First-principles data

Co2PtAl4 in Imm2 by HSE03 -> volume of the unit cell 185.2 Å³, number of formula units Z 2, volume per atom 13.23 Å³
Zn4SeSPo2 in I-4 by HSEsol -> unit cell volume 405.0 Å³, number of formula units Z 2
WSeS in R3m by rev-vdW-DF2 -> conventional cell volume (hexagonal axes, 18 atoms) 347.2 Å³, volume per atom 19.29 Å³
Cs2Ag12Te7 in P-3 by r²SCAN+rVV10 -> volume of the conventional unit cell (Z = 1) 548.1 Å³